First-principles data

formula; space group; case; functional; result
Ba2YAgO4; P4/mmm; at 5 GPa; HSEsol; mean atomic volume 19 Å3/atom
1:2 ordered perovskite Ba₃CaTa₂O₉; -; -; r2SCAN; "effective mass of electrons in the (001) plane 0.80 m₀; m_e* along c 1.1 m₀"
interface between gallium(010) and silicon carbide (112̄0) (4H type); -; -; r²SCAN+rVV10; equilibrium interfacial distance d_0 1.71 Å
Ca₂SnSbO₆; #11; -; r2SCAN; "occupation n_5p per Sb atom 1.2; band center ε_5p − E_F of occupied Sb states -7.30 eV; occupation n_2p per O atom 5.1; band center ε_2p − E_F of occupied O states -5.04 eV"